First-principles data

| Compound | measured | Method | Remark | Result |
|---|---|---|---|---|
| crystalline Ti3NbC4 deposited on Al2O3 | - | r²SCAN with HSE06 band edges | a learned potential made the glass; doubtful | p-type barrier height 3.875 eV |
| P63/mmc Ti3Al(0001) on Fm-3m Li2O(111) | - | r²SCAN+rVV10 with HSE06 band edges | this method failed a lab check: a barrier's change between two metals on one substrate | p-type barrier height 4.39 eV |
| crystalline Ti on amorphous HfO2 with 2 O/nm² between them | - | r²SCAN with HSE06 band edges | a learned potential made the glass; doubtful | p-type barrier height 4.40 eV |
| crystalline MoZrN2 deposited on HfO2, with 4.5 interfacial O atoms per nm² | - | r²SCAN with HSE06 band edges | a learned potential made the glass; doubtful | p-type barrier height 3.136 eV |
| crystalline HfScN2 on amorphous ZrO2 with 7 O/nm² between them | - | r²SCAN with HSE06 band edges | a learned potential made the glass; doubtful | p-type barrier height 2.069 eV |
| GeO2/Ge(100) interface | the interface of Ge with GeO2: valence band offset 3.8 eV (Ge's edge is the higher) | r²SCAN with dielectric-dependent hybrid r²SCAN band edges | a learned potential made the glass; this method missed its lab check | hole barrier height 4.66 eV; internal photoemission barrier 2.63 eV |
| crystalline Mo3NbN4 on amorphous HfSiO4 | - | r²SCAN with HSE06 band edges | a learned potential made the glass; doubtful | p-type barrier height 4.715 eV |
| Nb0.9Zr0.1O2.45/monolayer WSe2 interface | - | r²SCAN with hybrid band edges | a learned potential made the glass; this method failed its lab check | hole barrier height 4.029 eV |
| GaRe deposited on Al2O3 | - | r²SCAN with HSE06 band edges | a learned potential made the glass; doubtful | p-type barrier height 4.30 eV |
| I41md NbAs(001) on P42/nmc ZrO2(001) | - | r²SCAN+rVV10 with HSE06 band edges | this method failed a lab check: a barrier's change between two metals on one substrate | p-type barrier height 4.66 eV |